First-principles data

1. Sr₂BiI [#227]: r²SCAN+rVV10 magnetic moment per formula unit 0.00 μB
2. Zr₃TaN₄ [#221]: DFT (r2SCAN) magnetic moment per formula unit 0.00 μB
3. BeMnO₂ [#29]: r²SCAN+U magnetic moment per formula unit 0.00 μB
4. Fe₅CoRh₂ [#139]: DFT (PBEsol) magnetic moment per formula unit 17.84 μB
5. Ce₂Ta₂C₃ [#12]: DFT (PBEsol) magnetic moment per formula unit 0.00 μB
6. Y₂Co₂In [#65]: DFT (r2SCAN) magnetic moment per formula unit 0.00 μB
7. K₂Al₂Sb₂O₇ [#164]: hybrid DFT (HSE06) magnetic moment per formula unit 0.00 μB
8. LiLa₃MnO₇ [#11]: r²SCAN+U magnetic moment per formula unit 0.00 μB
9. AgRuO(PO₄) [#52]: r²SCAN+rVV10 magnetic moment per formula unit 0.00 μB
10. AlMoF₆ [#148]: DFT (r2SCAN) magnetic moment per formula unit 3.00 μB
11. Cs2Cl [P4/nmm]: vdW-DF3-opt2 magnetic moment per formula unit 0.00 μB
12. Ir₂OsO₆ [#136]: DFT (r2SCAN) magnetic moment per formula unit 0.00 μB
13. MnCo₂Ni₂Pt₃ [#8]: MGGAC (remark: another spin order may be lower) magnetic moment per formula unit 10.54 μB
14. B2 PtMn: DFT (r2SCAN) (remark: not the ground state) magnetic moment per formula unit 4.65 μB
15. RbK2US4 [P2/m]: r²SCAN+rVV10 magnetic moment per formula unit 0.00 μB
16. B2 CoFe [#221]: r²SCAN+rVV10 magnetic moment per formula unit 4.81 μB
17. K3Mn2P2F [I4/mmm]: DFT (r2SCAN) magnetic moment per formula unit 0.00 μB
18. VSn₂PtSe₈ [#164]: r²SCAN+rVV10 (remark: another spin order may be lower) magnetic moment per formula unit 1.06 μB
19. Cu₃Ga [#139]: DFT (PBEsol) magnetic moment per formula unit 0.00 μB
20. Sc₂Au [#62]: DFT (r2SCAN) magnetic moment per formula unit 0.00 μB
21. Re₂TcNi₂ [#63]: r²SCAN+rVV10 (remark: the magnetic order is undecided) magnetic moment per formula unit 0.53 μB
22. Ba₂ScIn₃O₈ [#14]: r²SCAN+rVV10 magnetic moment per formula unit 0.00 μB
23. alpha-CdSO₄: DFT (r2SCAN) magnetic moment per formula unit 0.00 μB
24. V₂Co₃ [#139]: r²SCAN+rVV10 (remark: doubtful; another spin order may be lower) magnetic moment per formula unit 1.95 μB